Computed values

When BiCdO₂Br (P2₁/m) is calculated with r²SCAN, the volume of the unit cell (Z = 2) is 202.7 Å³ and the volume per atom is 20.27 Å³.
We ran PBEsol on NbInN2 (P4/mmm) and found that its volume of the unit cell is 46.81 Å³, its number of formula units Z is 1 and its volume per atom is 11.70 Å³.
When ScGaTe₃ (P3m1) is calculated with r²SCAN+D4, the conventional cell volume (5 atoms) is 155.4 Å³.
We ran r²SCAN+rVV10 on ReO₂Cl₃ (P1̄) and found that its unit cell volume is 255.8 Å³ and its number of atoms in the cell is 12.
When LaInSe2 (Pm) is calculated with r²SCAN, the unit cell volume (Z = 1) is 106.3 Å³ and the volume per atom is 26.57 Å³.
We ran EAM (force field) on θ-Al₂Cu and found that its volume of the unit cell is 176.6 Å³ and its number of atoms in the cell is 12.
We ran PET-OMat-S (machine-learned potential) on Hf₃GeO₈ (Cmmm) and found that its cell volume V (24 atoms) is 253.4 Å³.
When CsTa₃O₆(SeO₃)₂ (P3̄m1) is calculated with rVV10, the cell volume V (18 atoms) is 285.8 Å³ and the volume per atom is 15.88 Å³.
We ran PBEsol on CaAg₂PbSSe₃ (P1) and found that its volume of the conventional unit cell (Z = 1) is 195.2 Å³.
When SrPb(CO₃)₂ (Cm) is calculated with r²SCAN, the cell volume is 259.8 Å³ and the number of formula units Z is 2.
We ran r²SCAN on Sr₂Ir₅Ga₄ (Fmmm) and found that its cell volume V is 834.7 Å³ and its number of atoms in the cell is 44.
When Mn₃ClF (P3m1) is calculated with r²SCAN, the unit cell volume is 86.05 Å³ and the number of formula units Z is 1.
When CH₄N₂Te (P2₁/c) is calculated with HSE06+D3, the unit-cell volume is 478.6 Å³ and the number of formula units Z is 4.
When ordered ZrS₁.₂₅Se₀.₇₅ (Pm) is calculated with r²SCAN+rVV10, the volume of the conventional unit cell is 288.0 Å³ and the number of atoms in the cell is 12.
We ran r²SCAN on MgY₂Se₃ (I4/mmm) and found that its unit cell volume (Z = 2) is 275.7 Å³ and its volume per atom is 22.98 Å³.
We ran HISS on ScCuSSe (C2/m) and found that its unit cell volume is 318.8 Å³ and its number of formula units Z is 4.
When In₂GaAlSb₄ (Amm2) is calculated with LDA, the unit cell volume is 493.2 Å³ and the number of formula units Z is 2.
We ran r²SCAN+rVV10 on 6H-cadmium iodide (P3̄m1) and found that its unit-cell volume is 323.2 Å³, its number of atoms in the cell is 9 and its volume per atom is 35.91 Å³.
When Pb₂ZrSnO₆ (Pmm2) is calculated with PBE, the unit cell volume is 146.2 Å³, the number of atoms in the cell is 10 and the volume per atom is 14.62 Å³.
We ran r²SCAN on Zr₂Ni₃Rh₃ (Pmmm) and found that its volume of the conventional unit cell (Z = 1) is 113.0 Å³ and its volume per atom is 14.13 Å³.
We ran r²SCAN on CoNiRh (Imm2) and found that its cell volume V is 71.70 Å³ and its number of atoms in the cell is 6.
When VMo₄ (Fmmm) is calculated with PBE, the unit-cell volume is 305.5 Å³, the number of atoms in the cell is 20 and the volume per atom is 15.27 Å³.
We ran PET-MAD-S 1.6 (machine-learned potential) on Ta2As (P-62m) and found that its volume of the unit cell (Z = 3) is 149.4 Å³.
When K₃TlF₄ (Pm3̄m) is calculated with r²SCAN, the unit cell volume is 157.1 Å³ and the number of atoms in the cell is 8.